First-principles data

According to r²SCAN+rVV10, R-3m Ba3Nb2O8(01-12) on P-3m1 BaMg2Bi2(10-11) has a separation work of 0.693 J/m², a shortest distance across the interface of 1.97 angstrom and a dipole potential step across the interface of -1.67 eV.
According to r2SCAN, Sr4AuAg3 [Pmm2] has a crystal density of 5.827 g/cm^3, a mean nearest-neighbor separation of 3.106 angstrom, a cell parameter a of 4.430 angstrom, a b-axis lattice constant of 4.741 angstrom, a c of 11.82 angstrom and an average nearest-neighbor distance at the 2-coordinate Ag site of 2.888 angstrom.
According to PBEsol, Au2Cu2SnSb [I4mm] (+2% (001) biaxial strain) has a N(E) within ~0.2 eV of E_F of 0.291 states/eV per atom and an average of the two in-plane principal stresses (tension taken as positive) of 1.620 GPa.
According to r2SCAN, Ca4Pd2Ga3 [C2/m] has a V/N of 24 Å³ per atom.
At the r2SCAN level, MnAg2Au6 [C2/m] shows a density of states at the Fermi level with spin-orbit coupling of 0.28 per eV per atom.
At the r²SCAN+rVV10 level, TlEuS2 [R-3m] shows a λ_dip (reflectance) of 700 nm and a minimum reflectance of the dip of 9 %.
According to r²SCAN+rVV10 with HSE06 band edges, interstitial K in K2GeSe3 [P-1] (defect formation energy minimized over growth conditions) has a defect formation energy of the +1 charge state for E_F at the valence band edge of 0.36 eV.
At the LDA level, IrNiSi [P42/mmc] shows a N(E) within ~0.2 eV of E_F of 0.402 states/eV per atom, a Hill shear modulus of 82.65 GPa, a VRH Young's modulus of 222.9 GPa, an elastic stiffness c11 of 336.9 GPa, an elastic stiffness c12 of 224.6 GPa and an elastic stiffness c13 of 166.8 GPa.
At the r²SCAN shifted to the HSE06 gap level, Na2UTiO6 [R3] shows a n(0) of 2.00, an electronic dielectric constant of 3.99, a 589 nm refractive index of 2.05, a long-wavelength Δn of 0.205, an optical anisotropy Δn (589 nm) of 0.233 and a V_d of 24.
At the r²SCAN+rVV10 level, Ba2La3S6 [C2/m] shows a principal EFG component V_zz at the Ba site of -6.14 ×10²¹ V/m², an asymmetry parameter of the electric field gradient at Ba of 0.02, a magnitude of e²qQ/h at the Ba site of 35.1 MHz and a highest ν_NQR(Ba) of 17.5 MHz.
At the r²SCAN+rVV10 level, a neutral Sb vacancy in ordered In0.75Al0.25Sb [P-43m] (in the antimony-rich limit) shows a formation energy E_f of 2.9 eV.
According to HSE06, the (1 0 0) surface of LaFeCoB2 [I-4m2] (7.3 Å thick) has a N(E) within ~0.2 eV of E_F of 0.293 states/eV per atom.
At the r²SCAN with spin–orbit coupling level, electrons in CaBiO(CO3)F [Pcca] shows a Seebeck coefficient α for a doping density of 1e+18/cm³ at 600 K of -570 uV/K, a Seebeck coefficient α for a doping density of 1e+19/cm³ at 600 K of -372 uV/K, a Seebeck coefficient α for a doping density of 1e+20/cm³ at 600 K of -184 uV/K and a Seebeck coefficient α for a doping density of 1e+21/cm³ at 600 K of -51 uV/K.
At the r2SCAN level, Y2IrAgGa4 [Amm2] shows an Y 4d PDOS at E_F (states/eV/Y atom) of 0.61, an Ir 5d PDOS at E_F (states/eV/Ir atom) of 0.44, an Ag 4d PDOS at E_F (states/eV/Ag atom) of 0.059, a Ga 4s PDOS at E_F (states/eV/Ga atom) of 0.024 and a Ga 4p PDOS at E_F (states/eV/Ga atom) of 0.26.
At the r²SCAN with spin–orbit coupling level, MoCrNiRh [Pmmm] shows a Ni orbital magnetic moment (spin quantization axis along b) of 0.019 μ_B and a Rh orbital magnetic moment (spin quantization axis along b) of 0.008 μ_B.
At the r2SCAN level, LiErSe2 [R-3m] shows an average QTAIM atomic volume of Li of 4.1 Å³, an average QTAIM atomic volume of Er of 15.3 Å³ and an average QTAIM atomic volume of Se of 35.6 Å³.
According to r2SCAN, NbPd6Ga [P4/mmm] has a λ_dip (reflectance) of 660 nm and a minimum reflectance of the dip of 59 %.
At the LDA level, CoNi4Al5 [P4/mmm] shows a N(E) within ~0.2 eV of E_F of 0.448 states/eV per atom.
According to N12, Mg2Rh2Ge [C2/m] has a N(E) within ~0.4 eV of E_F of 0.425 states/eV per atom.
According to r2SCAN, Y5Cu3 [P4/mmm] has a shortest Y–Cu distance of 2.97 angstrom.
According to r²SCAN+rVV10, amorphous SiO2-SrO-Al2O3 (30.5 mol% SrO and 13 mol% Al2O3, balance SiO2) (remark: a learned potential made the glass) has a vibrational specific heat (harmonic, T = 500 K) of 0.769 kJ/(kg K) and a vibrational specific heat (harmonic, T = 600 K) of 0.810 kJ/(kg K).
At the PBEsol level, VMoNi4 [Pmmm] ((1,1) superlattice) shows a N(E) within ~0.4 eV of E_F of 0.791 states/eV per atom, a Hill shear modulus of 102.3 GPa, a VRH Young's modulus of 269.7 GPa, a Hill-averaged Poisson ratio of 0.319, an isotropic aggregate V_P of 6.458 km/s and a transverse sound velocity v_t of the polycrystalline aggregate of 3.330 km/s.
According to r2SCAN, the (1 1 1) surface of Tm2Sn2O7 [Fd-3m] (remark: may be polar) has a surface energy σ of 1.6 J/m².
At the r2SCAN level, Ti3Mo2Ir [Cmmm] shows a ΔH_f of -0.4 eV atom⁻¹.